DFT results

K2PbO3 (P63/mcm) / r²SCAN / calculated smallest direct gap including spin–orbit coupling (SOC) 1.79 eV
orthorhombic InPbRb2Cl5 (Cmc21) / r2SCAN+rVV10 / calculated smallest direct gap including spin–orbit coupling (SOC) 2.02 eV
triclinic PtS4F (P-1) / r2SCAN+rVV10 / calculated smallest direct gap including spin–orbit coupling (SOC) 1.98 eV
MgMoPoO6 (P21212) / r2SCAN+rVV10 / calculated smallest direct gap including spin–orbit coupling (SOC) 3.24 eV
triclinic ReLiO4 (P-1) / r²SCAN / calculated smallest direct gap including spin–orbit coupling (SOC) 4.61 eV